First-principles data

r2SCAN with HSE06 band edges gives nitrogen replacing selenium in Ga3AgAs2Se2 (No. 115) a no. of unpaired e⁻ (charge 0) of 1 and a no. of unpaired e⁻ (charge -1) of 0.00.

r2SCAN+rVV10 with HSE06 band edges gives interstitial Cl in Cs2NaErCl6 (Fm-3m) a no. of unpaired e⁻ (charge +1) of 0.00, a no. of unpaired e⁻ (charge 0) of 1 and a no. of unpaired e⁻ (charge -1) of 0.00.

r2SCAN with HSE06 band edges gives C on N's site in BeGeN2 (Pna21) (site 4a at 0.09 0.63 0.39) a no. of unpaired e⁻ (charge +1) of 0.00, a no. of unpaired e⁻ (charge 0) of 1 and a no. of unpaired e⁻ (charge -1) of 0.00.

r2SCAN with HSE06 band edges gives a niobium-site vacancy in foordite tin niobate a no. of unpaired e⁻ (charge 0) of 1, a no. of unpaired e⁻ (charge -1) of 0.00, a no. of unpaired e⁻ (charge -3) of 0.00 and a no. of unpaired e⁻ (charge -5) of 0.00.

r2SCAN with HSE06 band edges predicts that C on N's site in La5O2NS4 (C2/m) (remark: further charges may be stable) has a no. of unpaired e⁻ (charge +3) of 0.00, a no. of unpaired e⁻ (charge +2) of 1, a no. of unpaired e⁻ (charge +1) of 0.00 and a no. of unpaired e⁻ (charge -1) of 0.00.

r2SCAN with HSE06 band edges gives a silicon-site vacancy in CdAg4Si2S7 (No. 9) (crystallographic site 4a located at 0.14, 0.19, 0.72) a no. of unpaired e⁻ (charge +2) of 0.00, a no. of unpaired e⁻ (charge +1) of 1, a no. of unpaired e⁻ (charge 0) of 0.00, a no. of unpaired e⁻ (charge -1) of 1, a no. of unpaired e⁻ (charge -2) of 0.00 and a no. of unpaired e⁻ (charge -4) of 0.00.

r2SCAN with HSE06 band edges predicts that interstitial Li in RbHSO4 (Pc) (remark: further charges may be stable) has a no. of unpaired e⁻ (charge +1) of 0.00 and a no. of unpaired e⁻ (charge 0) of 1.